calcium-ferrite-type NaFeSnO4 was studied in r2SCAN+U, where its unit cell volume equals 317.0 Å³, its number of formula units Z equals 4 and its volume per atom equals 11.32 Å³.
Within DFT-HSE06, the Nb-Ta compound Nb11Ta (No. 65) is found to have a unit cell volume (24 atoms) of 428.4 Å³.
Ce2NBr (No. 166) was studied in DFT-r2SCAN, where its volume of the conventional unit cell (hexagonal axes) equals 266.0 Å³ and its number of formula units Z equals 3.
Within DFT-PBEsol, helvite (Be3Mn4Si3O12S) (remark: not the ground state) is found to have a conventional cell volume (Z = 2) of 561.1 Å³.
Within rev-vdW-DF2, SbSeI (No. 62) is found to have a cell volume (12 atoms) of 382.2 Å³.
KBiO2 (potassium bismuth oxide) (No. 15) was studied in PET-OMAD-S (machine-learned potential), where its unit cell volume (16 atoms) equals 299.0 Å³.
Within DFT-PBEsol, Ti3Cu4Si2 (P-62m) is found to have a unit cell volume of 119.7 Å³ and a number of atoms in the cell of 9.
InGaTe2 (I222) was studied in DFT (LDA), where its unit-cell volume equals 436.2 Å³, its number of formula units Z equals 4 and its volume per atom equals 27.26 Å³.
Ti2ON2 (No. 1) was studied in DFT-r2SCAN, where its unit cell volume equals 419.2 Å³ and its number of atoms in the cell equals 40.
Within SevenNet-0 (machine-learned potential), SiGa (No. 119) is found to have a unit cell volume (4 atoms) of 69.41 Å³.
rock salt NaF (No. 225) was studied in DFT-r2SCAN, where its conventional cell volume (Z = 4) equals 95.92 Å³.
Ta5Se8 (tantalum selenide) (No. 12) was studied in r2SCAN+rVV10, where its unit cell volume (Z = 2) equals 565.8 Å³.
Within MACE-MPA-0 (machine-learned potential), SnSi3 (tin silicide) (No. 42) is found to have a unit cell volume of 403.3 Å³ and a number of atoms in the cell of 16.
In2IrO6 (indium iridium oxide) (No. 136) was studied in DFT-r2SCAN, where its cell volume equals 220.9 Å³ and its number of formula units Z equals 2.
Within DFT-r2SCAN, ZnBe3MoN4 (zinc beryllium molybdenum nitride) (No. 160) is found to have a cell volume (hexagonal axes) of 227.1 Å³ and a number of formula units Z of 3.
Within Stillinger-Weber (force field), Cd2ZnSe2Te (No. 1) is found to have a conventional cell volume of 334.4 Å³ and a number of atoms in the cell of 12.
Ca2MgTeSe2 (No. 71) was studied in r2SCAN+rVV10, where its unit cell volume (Z = 2) equals 310.2 Å³ and its volume per atom equals 25.85 Å³.
Within r2SCAN+U, CuMg6ZnO8 (copper magnesium zinc oxide) (No. 123) is found to have a unit cell volume of 150.1 Å³ and a number of atoms in the cell of 16.
NiPdSi4 (P4/mmm) was studied in DFT-r2SCAN, where its conventional cell volume equals 86.78 Å³ and its number of formula units Z equals 1.
Within EAM (force field), the Ti-Cu compound Ti2Cu3 (No. 139) is found to have a unit cell volume (10 atoms) of 142.2 Å³.
AlSb (aluminum antimonide) was studied in PET-OMAD-S (machine-learned potential), where its unit-cell volume (Z = 4) equals 233.2 Å³.
Within OFR2, ZnCd5S2SeTe3 (No. 8) is found to have a volume of the conventional unit cell of 692.2 Å³ and a number of atoms in the cell of 24.
CuSe3O9 (No. 9) was studied in r2SCAN+U, where its conventional cell volume (52 atoms) equals 807.0 Å³.
W2Se3Te (No. 10) was studied in r2SCAN+D3(BJ), where its unit cell volume equals 261.4 Å³ and its number of formula units Z equals 2.
Sr2CdO3 (strontium cadmium oxide) (No. 71) was studied in DFT-HSE06, where its unit cell volume (12 atoms) equals 187.5 Å³ and its volume per atom equals 15.62 Å³.
Within DFT-r2SCAN, CdIn2SeS3 (No. 44) is found to have a conventional cell volume of 674.2 Å³ and a number of formula units Z of 4.
hexagonal close-packed Ar was studied in r2SCAN+rVV10, where its volume of the conventional unit cell (2 atoms) equals 67.39 Å³.
PdAsS (No. 198) was studied in DFT-r2SCAN, where its cell volume (12 atoms) equals 215.2 Å³.
1T-PtSe2 (No. 164) was studied in vdW-DF-cx, where its unit cell volume equals 62.44 Å³, its number of atoms in the cell equals 3 and its volume per atom equals 20.81 Å³.
the Sc-Ir-Rh-Sn compound Sc6Ir3RhSn2 (No. 107) was studied in SevenNet-0 (machine-learned potential), where its unit cell volume (24 atoms) equals 456.4 Å³.
Within SCAN, antiperovskite Cr3GaN is found to have a unit cell volume of 54.32 Å³ and a number of formula units Z of 1.
PtIr2OsP4Te4 (No. 1) was studied in DFT-HSE06, where its unit cell volume (12 atoms) equals 221.9 Å³.